First-principles data

crystal, space group, system, theory, result
Ta4Pd3Au, "Pm, No. 6", -, MACE-MPA-0 (machine-learned potential), lowest ω_opt(Γ) (< 0 if imaginary) 34.74 cm-1
ZnCrTiSe3S, Pmm2, -, r²SCAN+rVV10, heat of formation -1.1 eV per atom
C28H28CuN2O8, "P-1, No. 2", -, r²SCAN+rVV10, net magnetic moment μ 0.0 μB per atom
CuAg2Zn8, "C2/m, No. 12", -, DFT (r2SCAN), "plasma frequency 8.08 eV; √⟨v_F²⟩ 13.0 ×10⁵ m/s; ρλ 10.2 ×10⁻¹⁶ Ω m²; minimum plasma frequency 7.30 eV; ω_p,max 8.52 eV; ρ × λ (best axis) 9.36 ×10⁻¹⁶ Ω m²"
ortho-II Ba4Y2Cu6O13(001), -, 2 Ba termination above O, DFT (r2SCAN), WF 1.4 eV
RaSrPdF6, Aea2, -, r²SCAN with spin–orbit coupling, valence-band spin splitting 1 meV; spin-orbit-induced spin splitting in the conduction band 5 meV
Li2BiSbTe4, "P2/m, No. 10", -, DFT (r2SCAN), electron effective mass 0.19 m0
Sc2GaP, Cmcm, -, DFT (r2SCAN), ε_2^inter(3 eV) 8.9; ε_2^inter(5 eV) 9.6